DFT (r2SCAN) predicts that the (101) surface of HfTiO4 (I-4m2) (ending in O over Hf, from the bulk band edges) has a surface ionization energy of 6.31 eV.
r2SCAN+rVV10 predicts that a (2-10)-oriented surface of triclinic Ag(AsF6)2 (P-1) (terminated by 2 F (out of Ag(AsF6)2) over AgAs2F10 (out of Ag(AsF6)2) and Ag(AsF6)2, from the bulk band edges) has a surface ionization energy of 9.91 eV.
r2SCAN+rVV10 predicts that a (10-12)-oriented surface of hexagonal Ba3(BO3)As (P63/mmc) has a surface ionization energy of 1.97 eV.
r2SCAN+D3(BJ) gives a sheet of Pt4S3Se5 (Pm) (2 layers) (remark: doubtful) a surface ionization energy of 5.35 eV.
DFT (LDA) predicts that a sheet of In2Ga2S3Te3 (remark: doubtful) has an ionization energy of 5.19 eV.
DFT (r2SCAN) gives a (110)-oriented surface of alpha-praseodymium metaborate (terminated by O over O and B, from the bulk band edges) (remark: 4f levels left out) a surface ionization energy of 7.89 eV.
r2SCAN+U predicts that a (100)-oriented surface of triclinic Ca3Cr3(PO4)4 (P-1) (terminated by Ca over O, from the bulk band edges) has a surface ionization energy of 3.79 eV.
hybrid DFT (HSE06) predicts that a (110)-oriented surface of tetragonal zinc indium tin antimonide (ZnIn2SnSb4) (I-42m) (terminated by Sb over 2 In, from the bulk band edges) has a surface ionization energy of 4.74 eV.